Computed values

r²SCAN run on cubic HfOSe [P213, No. 198] finished: O quadrupolar coupling constant CQ (absolute value) = 2.00 MHz, position of the highest-frequency peak in the oxygen NQR spectrum = 0.600 MHz, electric field gradient Vzz at Se = -4.77 ×10²¹ V/m², asymmetry parameter of the electric field gradient at Se = 0.00
r2SCAN+U run on monoclinic CoV2O6 (cobalt metavanadate) [C2/c, No. 15] finished: V quadrupolar coupling constant CQ (absolute value) = 4.83 MHz, position of the highest-frequency peak in the vanadium NQR spectrum = 1.02 MHz
r²SCAN run on tetragonal RhMnSrGe2 [I-4m2, No. 119] finished: Ge quadrupolar coupling constant CQ (absolute value) = 43.0 MHz, position of the highest-frequency peak in the germanium NQR spectrum = 6.97 MHz
r²SCAN run on orthorhombic RuSbTe [Pmn21, No. 31] finished: Sb quadrupolar coupling constant CQ (absolute value) = 387 MHz, position of the highest-frequency peak in the antimony NQR spectrum = 107 MHz, electric field gradient Vzz at Te = -12.3 ×10²¹ V/m², asymmetry parameter of the electric field gradient at Te = 0.01
r2SCAN+rVV10 run on orthorhombic Bi2Sc3Sb [Immm, No. 71] finished: Sb quadrupolar coupling constant CQ (absolute value) = 19.2 MHz, position of the highest-frequency peak in the antimony NQR spectrum = 5.76 MHz
r2SCAN+rVV10 run on rhombohedral AgSrSCl [R-3m, No. 166] finished: Cl quadrupolar coupling constant CQ (absolute value) = 1.78 MHz, position of the highest-frequency peak in the chlorine NQR spectrum = 0.888 MHz
r2SCAN+rVV10 run on monoclinic SnCdSbP [Cc, No. 9] finished: Sb quadrupolar coupling constant CQ (absolute value) = 347 MHz, position of the highest-frequency peak in the antimony NQR spectrum = 97.8 MHz, electric field gradient Vzz at P = -5.64 ×10²¹ V/m², asymmetry parameter of the electric field gradient at P = 0.89
r2SCAN+U run on tetragonal Co2CaO4 [I41/a, No. 88] finished: Co quadrupolar coupling constant CQ (absolute value) = 70.3 MHz, position of the highest-frequency peak in the cobalt NQR spectrum = 14.9 MHz, electric field gradient Vzz at O = 6.93 ×10²¹ V/m², asymmetry parameter of the electric field gradient at O = 0.75, O quadrupolar coupling constant CQ (absolute value) = 4.29 MHz, position of the highest-frequency peak in the oxygen NQR spectrum = 1.18 MHz
r²SCAN run on monoclinic ReMgYb2O6 [P21/c, No. 14] finished: Re quadrupolar coupling constant CQ (absolute value) = 271 MHz, position of the highest-frequency peak in the rhenium NQR spectrum = 79.5 MHz
r2SCAN+rVV10 run on monoclinic CrCe2Cs2Se6 [C2/m, No. 12] finished: Cr quadrupolar coupling constant CQ (absolute value) = 3.97 MHz, position of the highest-frequency peak in the chromium NQR spectrum = 2.03 MHz
r²SCAN run on hexagonal LaAlGe (lanthanum aluminum germanide) [P-6m2, No. 187] finished: Al quadrupolar coupling constant CQ (absolute value) = 3.16 MHz, position of the highest-frequency peak in the aluminum NQR spectrum = 0.948 MHz, electric field gradient Vzz at Ge = -3.05 ×10²¹ V/m², asymmetry parameter of the electric field gradient at Ge = 0.00, Ge quadrupolar coupling constant CQ (absolute value) = 14.4 MHz, position of the highest-frequency peak in the germanium NQR spectrum = 2.41 MHz
r²SCAN run on monoclinic RuCs2O2F4 [C2/m, No. 12] finished: Ru quadrupolar coupling constant CQ (absolute value) = 142 MHz, position of the highest-frequency peak in the ruthenium NQR spectrum = 42.6 MHz, electric field gradient Vzz at O = -7.92 ×10²¹ V/m², asymmetry parameter of the electric field gradient at O = 0.02, O quadrupolar coupling constant CQ (absolute value) = 4.90 MHz, position of the highest-frequency peak in the oxygen NQR spectrum = 1.47 MHz
r²SCAN run on tetragonal Zn3Hf2Mg [P4/mmm, No. 123] finished: Hf quadrupolar coupling constant CQ (absolute value) = 590 MHz, position of the highest-frequency peak in the hafnium NQR spectrum = 126 MHz
r²SCAN run on tetragonal Cu2Ca4SrN4 [P4/ncc, No. 130] finished: Ca quadrupolar coupling constant CQ (absolute value) = 4.73 MHz, position of the highest-frequency peak in the calcium NQR spectrum = 0.997 MHz, electric field gradient Vzz at Cu = -13.2 ×10²¹ V/m², asymmetry parameter of the electric field gradient at Cu = 0.15, Cu quadrupolar coupling constant CQ (absolute value) = 70.0 MHz, position of the highest-frequency peak in the copper NQR spectrum = 35.1 MHz
r²SCAN run on Sc2Pt4GaAl [Amm2] finished: Al quadrupolar coupling constant CQ (absolute value) = 3.99 MHz, position of the highest-frequency peak in the aluminum NQR spectrum = 1.11 MHz
r²SCAN run on triclinic Ta2InBiO8 [P-1, No. 2] finished: In quadrupolar coupling constant CQ (absolute value) = 115 MHz, position of the highest-frequency peak in the indium NQR spectrum = 17.7 MHz